Computed values

[r2SCAN+rVV10] Rb3HClF [P21/m]: electron density of states mass = 0.62 m_e, effective density of conduction states at 300 K = 1.2e+19 per cm³, distance to the next conduction band = 0.83 eV, hole mass = 7.3 m_e, hole density of states mass = 13 m_e, effective density of valence states at 300 K = 1.2e+21 per cm³
[r2SCAN+rVV10] C7H9CuNO7P2 [P-1]: electron density of states mass = 25 m_e, effective density of conduction states at 300 K = 3.1e+21 per cm³, distance to the next conduction band of its spin = 1.07 eV, hole mass = 18 m_e, hole density of states mass = 8.3 m_e, effective density of valence states at 300 K = 6e+20 per cm³
[r2SCAN] Li2MnSnS4 [Pc]: electron density of states mass = 2.1 m_e, effective density of conduction states at 300 K = 7.5e+19 per cm³, distance to the next conduction band of its spin = 0.07 eV, hole mass = 4.9 m_e, hole density of states mass = 3.5 m_e, effective density of valence states at 300 K = 1.7e+20 per cm³
[r2SCAN] trigonal BaCaGa4O8 [P-31m]: electron density of states mass = 0.36 m_e, effective density of conduction states at 300 K = 5.4e+18 per cm³, distance to the next conduction band = 2.29 eV, hole mass = 5.5 m_e, hole density of states mass = 12 m_e, effective density of valence states at 300 K = 1.1e+21 per cm³